| formula | space group | system | method | remark | result |
|---|---|---|---|---|---|
| ScSb | P63/mmc | neutral Sb vacancy (site 1 of 2), 32-atom cell, Sb-rich | HSE06 | doubtful: it includes the strain energy of another functional's geometry | formation energy 3.52 eV |
| Pd5ZrSb | P4/mmm, no. 123 | - | r2SCAN | - | bulk modulus 151 GPa |